Within HSE06, B on Si's site next to N on O's site in HfSiO4 in I41/amd (remark: B_Si–N_O(+1) has rearranged away from the named sites) is found to have a total magnetic moment in charge state +1 of 1 μ_B.
Within HSE06, a defect pair of a substitutional N impurity at the O site and a substitutional Si impurity at the Ga site (N_O–Si_Ga) in β-Ga2O3 in C2/m (remark: the host may rearrange around N_O–Si_Ga(+6); N_O–Si_Ga(+6) may not be converged) is found to have a total magnetic moment in charge state +6 of 0 μ_B.